Simulation summary

Tl2SnCl6 [Fm-3m]
functional: r2SCAN+rVV10
volume of the unit cell: 961.6 Å³
number of atoms in the cell: 36

zinc-blende InP [F-43m]
functional: DFT-PBEsol
unit cell volume (8 atoms): 203.1 Å³

PaNaO3 [Pm-3m]
functional: DFT-r2SCAN
cell volume: 81.15 Å³
number of atoms in the cell: 5
volume per atom: 16.23 Å³

Os2SrO6 [P-31m]
functional: SevenNet-l3i5 (machine-learned potential)
unit cell volume: 129.5 Å³
number of atoms in the cell: 9

Na3LiTe2 [P-4m2]
functional: BLYP
volume of the conventional unit cell: 189.9 Å³
number of formula units Z: 1

CoMn2Ge [F-43m]
functional: DFT-PBEsol
remark: doubtful
unit cell volume: 180.1 Å³
number of atoms in the cell: 16
volume per atom: 11.26 Å³

HfPbO3 [Pnma]
functional: DFT-PBEsol
unit-cell volume (20 atoms): 274.8 Å³

Ga4NP3 [Pmm2]
functional: HSEsol
unit cell volume: 139.0 Å³
number of atoms in the cell: 8

V3GeO8 [Immm]
functional: DFT-r2SCAN
cell volume: 233.0 Å³
number of formula units Z: 2

Pt2SnHfS8 [C2/c]
functional: DFT-r2SCAN
conventional cell volume (Z = 4): 1040 Å³

monoclinic As2Se3 [P21/c]
functional: r2SCAN+D4
conventional cell volume (20 atoms): 531.6 Å³

Cu6YLa5 [Immm]
functional: DFT-r2SCAN
volume of the unit cell (24 atoms): 567.4 Å³

HgAgPd4Y [Cmmm]
functional: DFT-r2SCAN
unit-cell volume (Z = 4): 487.5 Å³

Y2Pt3PdSi2 [P3m1]
functional: AM05
unit cell volume: 140.7 Å³
number of atoms in the cell: 8

TiZr6Te2 [P-62m]
functional: SCAN
cell volume V: 196.9 Å³
number of atoms in the cell: 9

Fe15V2Y2 [R-3m]
functional: DFT-r2SCAN
conventional cell volume (hexagonal axes): 795.1 Å³
number of formula units Z: 3
volume per atom: 13.95 Å³